DFT results

Ag$_{2}$Cu$_{3}$Cl$_{8}$ [P-1] / r2SCAN / unit cell volume: 290.6 Å³ / number of atoms in the cell: 13 / volume per atom: 22.35 Å³
Mg$_{4}$HfTiO$_{8}$ [P222$_{1}$] / MS2 / unit cell volume: 311.4 Å³ / number of formula units Z: 2
PdAuSn$_{8}$ [C222] / PBEsol / unit cell volume (20 atoms): 491.7 Å³
CaAg$_{2}$Ga$_{4}$ [I4/mmm] / PBEsol / unit cell volume (14 atoms): 260.5 Å³
Ga$_{4}$ON$_{3}$ [P-43m] / r2SCAN / unit cell volume: 94.88 Å³ / number of formula units Z: 1
HfTiV2Ge2 [I4mm] / HSE06 / unit cell volume: 187.7 Å³ / number of atoms in the cell: 12
HfNi5 [Cmmm] / PBEsol / unit cell volume: 141.3 Å³ / number of atoms in the cell: 12
LuAlTa$_{2}$O$_{8}$ [P2] / MACE-MPA-0 (machine-learned potential) / unit cell volume (12 atoms): 138.6 Å³
ordered Sr$_{0.75}$Ca$_{0.25}$Se [Cmmm] / r2SCAN+rVV10 / unit cell volume (16 atoms): 468.6 Å³
PdRu [P4/mmm] / PBE / unit cell volume: 28.95 Å³ / number of formula units Z: 1
K3InBr4 [I4/mmm] / r2SCAN+SOC / unit cell volume (16 atoms): 578.5 Å³
Mg3ZnTe4 [P-43m] / PBEsol / unit cell volume: 256.0 Å³ / number of formula units Z: 1 / volume per atom: 32.00 Å³
Be$_{3}$CdTe$_{4}$ [P-43m] / SCAN+rVV10 / unit cell volume (8 atoms): 201.4 Å³
FeGe2S5 [Ccc2] / r2SCAN / unit cell volume: 1081 Å³ / number of atoms in the cell: 32
ScNbCo$_{4}$ [F-43m] / vdW-DF-cx / unit cell volume: 300.5 Å³ / number of formula units Z: 4
Mg$_{2}$Hg$_{2}$SeS$_{3}$ [Pm] / r2SCAN / unit cell volume (8 atoms): 201.0 Å³
Ba3In2O5Cl2 [I4/mmm] / r2SCAN+rVV10 / unit cell volume (24 atoms): 447.4 Å³
Mg$_{11}$Ga$_{18}$S$_{36}$ [P1] / HSE06 / unit cell volume (65 atoms): 1532 Å³ / volume per atom: 23.57 Å³
CaPb$_{2}$O$_{2}$Br$_{2}$ [Pnma] / r2SCAN+rVV10 / unit cell volume: 669.5 Å³ / number of atoms in the cell: 28
Ag3PS4 [I-42m] / TM / unit cell volume: 341.1 Å³ / number of atoms in the cell: 16 / volume per atom: 21.32 Å³
ZnTeO$_{4}$ [P2/c] / PBEsol / unit cell volume (Z = 2): 134.3 Å³
ScAg$_{8}$ [I4/mmm] / BLYP / unit cell volume: 350.0 Å³ / number of formula units Z: 2
CaMgCd$_{2}$O$_{4}$ [Cmmm] / HSE06 / unit cell volume (16 atoms): 197.0 Å³ / volume per atom: 12.31 Å³
ordered In$_{0.5}$Ga$_{0.5}$N [Cm] / GFN1-xTB (tight binding) / unit cell volume (24 atoms): 358.3 Å³ / volume per atom: 14.93 Å³